1. Sr3PdAs4 (Immm): r²SCAN+rVV10 Im ε_inter at ħω = 3 eV 11, Im ε_inter at ħω = 5 eV 6.9
2. CaCr2P2 (I4/mmm, No. 139): r²SCAN unsigned quadrupole coupling constant (QCC) of Cr 11.7 MHz, highest zero-field quadrupole resonance frequency of the Cr nuclei 5.86 MHz, P-site V_zz 3.40 ×10²¹ V/m², EFG asymmetry (P) 0.00
3. SrAg2SiSe4(011) surface (I222, No. 23), terminated by a half layer of Sr over Se: r²SCAN+rVV10 Δz of surface Sr (positive away from the slab center) -0.66 angstrom
4. Ti2Ni (I4/mcm, No. 140): r²SCAN energy width ΔE of the hyperbolic window 0.00 eV, average imaginary part of the interband relative permittivity (800–2500 nm) 52
5. YPtGa6 (P4/mmm, No. 123): r²SCAN C11 121 GPa, C12 69.1 GPa, C13 88.6 GPa, C33 124 GPa, C44 28.5 GPa, C66 20.0 GPa
6. Sr2PtB10 (Pbam, No. 55): r²SCAN density 5.55 g/cm3, energy relative to the most stable decomposition products 57 meV per atom, cohesive energy (E_coh) 5.96 eV atom⁻¹, DOS at E_F 0.04 per eV per atom
7. La2Ni2GeSi (P-6m2, No. 187), substitutional platinum on the nickel site (next to 3 Ge), site fraction 1/8: r²SCAN density of electronic states g(E) within roughly 0.4 eV on either side of the Fermi level 0.846 states/eV per atom
8. C14H10BrN3 (Cc, No. 9): r²SCAN+rVV10 electron DOS mass m_de 6.7 mₑ, 300 K effective density of conduction-band states N_C 4.3e+20 per cm³, energy distance from the lowest conduction band to the next 0.00 eV, hole effective mass 4.9 mₑ, hole DOS effective mass 7.1 mₑ, effective density of states for holes at T = 300 K 4.8e+20 per cm³
9. tetragonal LuVO4(100) covered by monoclinic MoTe2(001), fit 2: r²SCAN+rVV10 (remark: this method failed a lab check: work of separation) interface separation energy 0.347 J m-2
10. delta-Pd2Al3(11-20) surface: r²SCAN surface energy per unit area 1.5 J m-2
11. BaMgO2 (Cmcm, No. 63), substitutional chromium on the magnesium site: r²SCAN with HSE06 band edges zero-phonon line for hole capture in charge state +1 2.64 eV, reorganization energy for hole capture by the q = +1 defect 1.38 eV, mean phonon energy E_ph for capture of a hole by the +1 charge state 68 meV, lower bound to the Huang-Rhys S factor for hole capture at a centre in charge state +1 20.4, crossing-point barrier for nonradiative multiphonon hole capture by the center in charge state +1 0.28 eV, E_em (radiative h⁺ capture, initial charge +1) 1.25 eV
12. NbPt2S6 (C2/m, No. 12): rVV10 average volume per atom 21 A^3/atom